Ti6VIr5 in Cmmm by r2SCAN → width of the hyperbolic region 0.00 eV, interband ε_2 averaged over 800–2500 nm 43
InSn2S4 in Cmmm by r2SCAN → width of the hyperbolic region 0.03 eV, interband ε_2 averaged over 800–2500 nm 1.3
CaCuIn4 in Cmcm by r2SCAN → width of the hyperbolic region 0.00 eV, interband ε_2 averaged over 800–2500 nm 61
Y2Zn3Sn in Pmm2 by r2SCAN → width of the hyperbolic region 0.00 eV, interband ε_2 averaged over 800–2500 nm 25
NiCu3 in I4/mmm by r2SCAN → width of the hyperbolic region 0.00 eV, interband ε_2 averaged over 800–2500 nm 30
GaSbS in Cmc2_1 by r2SCAN+rVV10 → width of the hyperbolic region 2.31 eV, interband ε_2 averaged over 800–2500 nm 8.1
Ca2MgPd2 in P4/mbm by r2SCAN → width of the hyperbolic region 0.00 eV, interband ε_2 averaged over 800–2500 nm 33
La2Pd4Pt2Si in I4/mmm by r2SCAN → width of the hyperbolic region 0.00 eV, interband ε_2 averaged over 800–2500 nm 40